Computed values

compound & space group & case & theory & wavenumber below which modes carry 50% of the heat in a polycrystal with 100 nm grains [cm-1] & wavenumber below which modes carry 90% of the heat in a polycrystal with 100 nm grains [cm-1] \\
\hline
FeCr2SeS3 & Cm & at 300 K & r²SCAN & 72 & 172 \\
Na$_{2}$S$_{5}$ & Pnma & for T = 300 K & r²SCAN & 42 & 95 \\
CaCu2O4 & I41/a & at 600 K & r²SCAN & 95 & 211 \\
CrWO$_{4}$ & Cmmm & for T = 300 K & r2SCAN+U & 132 & 312 \\
SrGe$_{7}$P$_{12}$ & R$\bar{3}$ & for T = 300 K & r²SCAN & 103 & 174 \\
Y$_{2}$SiO$_{4}$S & Pbcm & for T = 600 K & r²SCAN & 86 & 326 \\
Ba$_{3}$(BO$_{3}$)P & P6$_{3}$/mmc & for T = 300 K & r²SCAN & 48 & 233 \\
SrCaY4S8 & R3m & at 600 K & r2SCAN+rVV10 & 46 & 136 \\
ScCrS$_{3}$ & R$\bar{3}$ & for T = 600 K & r²SCAN & 90 & 218 \\
Al$_{2}$CS & I$\bar{4}$2d & for T = 300 K & r²SCAN & 174 & 293 \\
PrSbO$_{4}$ & P2$_{1}$/c & for T = 600 K & r²SCAN & 74 & 356 \\
pyrochlore Y$_{2}$Mn$_{2}$O$_{7}$ & - & for T = 600 K & r2SCAN+U & 91 & 359 \\
BiSc(BO$_{3}$)$_{2}$ & R$\bar{3}$ & for T = 300 K & r²SCAN & 80 & 293 \\
Mg3CdS4 & P-43m & at 600 K & r²SCAN & 95 & 182 \\
γ-MnO2 & C2/m & at 300 K & r2SCAN+U & 181 & 332 \\
KDy$_{2}$Cl$_{7}$ & P2$_{1}$/c & for T = 300 K & r2SCAN+rVV10 & 32 & 120 \\